{"formula": "UPa₃Na₄N₈", "sg": "R-3m, rhombohedral", "xc": "r2SCAN meta-GGA", "hull distance [meV per atom]": 0.0, "E_coh per atom [eV/atom]": 5.59, "calculated density [g cm⁻³]": 7.63, "spin-orbit-corrected formation energy per atom [eV/atom]": -1.422}
{"formula": "marcasite FeTe₂", "case": "Se_Te center, in the growth that favours it most", "xc": "r2SCAN with HSE06 band edges", "charge-state 0 formation energy (EF at the VB maximum) [eV]": 0.47}
{"formula": "Sc5ZrNi4", "sg": "P4/mmm", "case": "(001) surface, ending in Zr over Sc and, on the other side, ending in Sc over Ni, Sc, Ni, Sc, Ni, Sc and Ni", "xc": "r2SCAN meta-GGA", "average surface energy of the two slab faces [J/m²]": 1.40, "mean surface stress (fxx + fyy)/2 (tension positive) [N/m]": 1.3}
{"formula": "V3Zn3C", "sg": "Fd-3m", "xc": "r2SCAN meta-GGA", "N_3d(EF) of V in states/(eV·V atom)": 0.62, "N_3d(EF) of Zn in states/(eV·Zn atom)": 0.008, "N_2p(EF) of C in states/(eV·C atom)": 0.039}
{"formula": "GeNb₂O₆", "sg": "Cc, monoclinic", "case": "Cl_O center, site 4a at 0.06 0.08 0.29", "xc": "HSE06 hybrid DFT", "remark": "further charges may be stable", "(0/+) donor level above the valence band [eV]": 2.23, "(0/+) donor level below the conduction band [eV]": 0.46}
{"formula": "L12 AlZr₃", "xc": "r2SCAN meta-GGA", "root-mean-square displacement of Zr along one axis at 298 K [Å]": 0.075, "root-mean-square displacement of Al along one axis at 298 K [Å]": 0.080}
{"formula": "Sn₇AgBa₂", "sg": "P-4m2, tetragonal", "xc": "r2SCAN meta-GGA", "average atomic basin volume of barium from Bader analysis [Å^3]": 30.5, "average atomic basin volume of silver from Bader analysis [Å^3]": 27.6, "average atomic basin volume of tin from Bader analysis [Å^3]": 32.2}
{"formula": "Sc₆PS₄", "sg": "Cmcm, orthorhombic", "xc": "r2SCAN meta-GGA", "calculated density [g cm⁻³]": 3.56}